K2ReBr4F2 (space group #12)
functional: r²SCAN+rVV10
distance to the convex hull: 33 meV per atom
atomisation energy per atom: 3.63 eV atom⁻¹
ρ: 4.41 g/cc
E_form (SOC): -1.676 eV atom⁻¹

ZrNbV2Ge2 (space group P4mm)
functional: r²SCAN
stiffness coefficient c11: 206 GPa
stiffness coefficient c12: 169 GPa
stiffness coefficient c13: 81.6 GPa
stiffness coefficient c33: 327 GPa
stiffness coefficient c44: 84.0 GPa
stiffness coefficient c66: 162 GPa

MgAlCrO4 spinel (space group #74)
functional: r²SCAN+U
average vibrational frequency of the magnesium atoms: 363 cm⁻¹
average vibrational frequency of the aluminum atoms: 415 cm⁻¹
average vibrational frequency of the chromium atoms: 335 cm⁻¹
average vibrational frequency of the oxygen atoms: 505 cm⁻¹

Ni(111) on brookite-structured TiO2(110)
functional: r²SCAN+rVV10
interfacial separation: 1.74 Å

Sn2TeI2 (space group #166)
functional: r²SCAN+rVV10
DOS effective mass m_d* of the conduction band: 0.33 m_e
electron effective density of states (Nc) at 300 K: 4.8e+18 cm^-3
splitting between the lowest and second-lowest conduction bands: 0.36 eV
effective mass of holes: 0.30 m_e
valence band DOS mass: 0.30 m_e
300 K effective density of valence-band states N_V: 4.2e+18 cm^-3

SrHfVO5 (space group #15)
functional: r²SCAN+U
remark: elastically unstable
stiffness coefficient c44: 16.7 GPa
stiffness coefficient c55: 70.7 GPa
stiffness coefficient c66: 22.9 GPa
stiffness coefficient c15: 41.3 GPa
stiffness coefficient c25: 2.2 GPa
stiffness coefficient c35: -14.3 GPa

Sr2CdRhO6 (space group #14)
functional: r²SCAN
formation energy: -1.8 eV atom⁻¹

magnesite (MgCO3) (space group R-3c), electrons
functional: HSE06 with spin–orbit coupling
peak relaxation-time-normalized power factor at 300 K: 8.2 ×10¹⁰ W/(m K² s)
peak relaxation-time-normalized power factor at 600 K: 21 ×10¹⁰ W/(m K² s)
peak relaxation-time-normalized power factor at 900 K: 33 ×10¹⁰ W/(m K² s)

DyMnGe (space group #62)
functional: r²SCAN
resistivity–mean free path product along the worst axis: 28.4 ×10⁻¹⁶ Ω m²

LaYCu2Ga6 (space group #38)
functional: GGA-PBEsol
remark: without LO-TO splitting
highest-frequency Γ mode without LO–TO splitting: 267 cm⁻¹

La3IrS2 (space group #139)
functional: r²SCAN+rVV10
sulfur 3p occupation number per atom: 4.6
occupied S 3p band centre relative to E_F: -4.49 eV

VFe2Pt6 (space group #69)
functional: r²SCAN
saturation magnetic polarisation J_s: 0.53 T
spin polarisation P(E_F): -43 %

PdP2 (space group #15), vacancy on the palladium sublattice, at the allowed chemical potentials that minimize its formation energy
functional: r²SCAN with HSE06 band edges
remark: further charges may be stable
formation energy E_f of the defect with charge 0 for a Fermi level at the top of the valence band: 2.87 eV
formation energy E_f of the defect with charge -1 for a Fermi level at the top of the valence band: 3.02 eV
formation energy E_f of the defect with charge -2 for a Fermi level at the top of the valence band: 3.49 eV

AgAlSnS4 (space group C2)
functional: PET-OMAD-S (machine-learned potential)
Voigt–Reuss–Hill shear modulus: 16.93 GPa
Hill-averaged Young's modulus: 43.09 GPa
Poisson's ratio (Hill): 0.273
speed of sound (longitudinal, polycrystalline): 3.709 km s⁻¹
polycrystalline shear wave velocity: 2.074 km s⁻¹
Debye temperature derived from elastic moduli: 241.7 K

BiSnSbO6 (space group #163), vacancy on the antimony sublattice
functional: HSE
acceptor ionization energy (0/-): 0.99 eV
trap depth E_c − E_t (0/-): 2.45 eV
trap level E_t − E_v (-/2-): 1.00 eV
trap depth E_c − E_t (-/2-): 2.44 eV
trap level E_t − E_v (2-/3-): 1.27 eV
trap depth E_c − E_t (2-/3-): 2.17 eV

Ti2NbPd (space group #225)
functional: r²SCAN+rVV10
bulk modulus K: 160 GPa

CeMg2P2 (space group #164)
functional: r²SCAN
real part of the relative permittivity at 633 nm: 4.5
imaginary part of the dielectric function at 633 nm: 2.5

SrCa3O4 (space group Pm-3m)
functional: r²SCAN
ρ: 3.84 g/cc
energy above the lowest-energy combination of other phases: 45 meV per atom
atomisation energy per atom: 5.54 eV atom⁻¹

CsCdZnF6 (space group #74)
functional: r²SCAN
average atomic basin volume of cesium from Bader analysis: 38.5 Å³
average atomic basin volume of cadmium from Bader analysis: 13.9 Å³
average atomic basin volume of zinc from Bader analysis: 7.3 Å³
average atomic basin volume of fluorine from Bader analysis: 15.3 Å³

NaPrP2S6 (space group #14)
functional: r²SCAN
stiffness coefficient c44: 23.7 GPa
stiffness coefficient c55: 12.8 GPa
stiffness coefficient c66: 15.5 GPa
stiffness coefficient c15: 5.2 GPa
stiffness coefficient c25: -3.5 GPa
stiffness coefficient c35: -7.0 GPa

Li5Si2B12 (space group #5)
functional: r²SCAN
volume: 10 Å³ per atom

BaP4Te2 (space group Pnma), at 600 K
functional: r²SCAN+rVV10
lattice contribution to the thermal conductivity: 1.1 W/(m K)
k_L (no isotope scattering): 1.1 W/(m K)
lattice thermal conductivity of a polycrystal with 100 nm grains: 1.0 W/(m K)
phonon thermal diffusivity D_ph: 0.76 mm²/s
C_V: 1.47 MJ/(m³ K)
mode-heat-capacity-weighted average anharmonic linewidth as a percentage of frequency: 2.6

Y2PdSi (space group #38)
functional: r²SCAN
color coordinate L*: 76
a*: -4
yellowness (b*): 6
C* value in CIELAB color space: 7

Mg6Ir11B6 (space group #47)
functional: r²SCAN
Ir 5d partial density of states at the Fermi level per eV per Ir atom: 0.22
B 2p partial density of states at the Fermi level per eV per B atom: 0.069